Computed values

## C8H6Br4 [P-1]
r2SCAN+rVV10 results
average volume of carbon atoms by Bader partitioning: 9.4 Å³
average volume of hydrogen atoms by Bader partitioning: 5.8 Å³
average volume of bromine atoms by Bader partitioning: 36.7 Å³

## gallium(III) telluride [I4_1md]
HSE06 + spin-orbit coupling results
thermoelectric power of the undoped crystal parallel to the a axis at 900 K: 11 uV/K
thermopower S (undoped, c direction, 900 K): -379 uV/K

## Hf4C2BiP [P-6m2]
r2SCAN results
density of states at the Fermi energy: 0.41 per eV per atom

## Mo2Ni5Pt2 [C2/m]
r2SCAN results
Mo 4d orbital occupancy per atom: 5.3
mean energy of the filled molybdenum 4d states measured from the Fermi level: -3.42 eV
Ni 3d orbital occupancy per atom: 8.8
mean energy of the filled nickel 3d states measured from the Fermi level: -2.12 eV
Pt 5d orbital occupancy per atom: 8.9
mean energy of the filled platinum 5d states measured from the Fermi level: -4.29 eV

## PtCu2Sn8 [C2/m]
r2SCAN results
E_f: 0.00 eV/atom

## KBa3IrO6 [R-3c]
r2SCAN results
K 3p orbital occupancy per atom: 5.9
normalized first moment of the occupied K 3p projected density of states about the VBM: -13.34 eV
Ba 5p orbital occupancy per atom: 5.9
normalized first moment of the occupied Ba 5p projected density of states about the VBM: -12.10 eV
Ir 5d orbital occupancy per atom: 6.4
normalized first moment of the occupied Ir 5d projected density of states about the VBM: -4.29 eV

## C4H4N4O2 [Pccn]
r2SCAN+rVV10 results
E_f: -0.11 eV/atom

## Al4As3Bi [P-43m], on the lattice of Ga4As3Bi
GAM results
softest optical mode frequency at q = 0 (negative if unstable): 76.09 cm-1

## BaSrZnP2 [Cmc21]
r2SCAN+rVV10 and r2SCAN results
dominant Raman mode frequency: 93 cm-1
percentage share of the strongest Raman line in the spectrum's area: 21
scattering efficiency of the strongest Raman line: 1100 ×10⁻⁹ per cm per sr
Raman efficiency summed over all modes: 5100 ×10⁻⁹ per cm per sr
average electronic permittivity ε_el: 8.71

## Ca2NiH4 [C2/c]
HSE06 results
calculated direct band gap: 2.23 eV
calculated electronic band gap E_g with SOC included: 2.13 eV

## KTP-type KSnO(PO4), V_O, at (0.24, 0.54, 0.68), Wyckoff 4a
r2SCAN with HSE06 band edges results
trap level E_t − E_v (2+/0): 2.30 eV
trap depth E_c − E_t (2+/0): 2.88 eV
trap level E_t − E_v (0/-): 4.59 eV
trap depth E_c − E_t (0/-): 0.60 eV
trap level E_t − E_v (-/2-): 4.76 eV
trap depth E_c − E_t (-/2-): 0.42 eV

## BiSb3As6 [R3m]
HSE06+D3 results
density: 7.19 g/cm3
formation energy with respect to competing phases: 23 meV per atom

## Bi2TeSe2 [R3m]
r2SCAN+rVV10 results
per cent change in a-axis length for a unit-cell volume change of 1 per cent: 0.16
percent c-axis strain at 1% volumetric strain: 0.68

## Cs2TlPu3O12 [C2/m]
r2SCAN shifted to the HSE06 gap results
refractive index n for 589 nm light polarised at 25° to the c axis: 2.31
RI at 589 nm (along b): 2.38
589 nm refractive index along an indicatrix axis inclined at 58° to a: 2.49

## SrYPt2As2 [P6_3/mmc]
PBEsol + spin-orbit coupling results
resistivity ρ_a at T = 300 K: 28 micro-ohm cm
electrical resistivity along the c axis at 300 K: 180 micro-ohm cm

## Sc2NiAs2 [P6_3mc]
r2SCAN results
imaginary part of the interband dielectric function at 0.5 eV: 5.5
imaginary part of the interband dielectric function at 0.75 eV: 9.0
imaginary part of the interband dielectric function at 1 eV: 24
imaginary part of the interband dielectric function at 1.25 eV: 35
imaginary part of the interband dielectric function at 1.5 eV: 23
imaginary part of the interband dielectric function at 2 eV: 15